Calculated properties

[HSE06+D3] orthorhombic F (space group No. 64): minimum optical phonon frequency ω_min at the Γ point (imaginary modes negative) = 34.43 cm⁻¹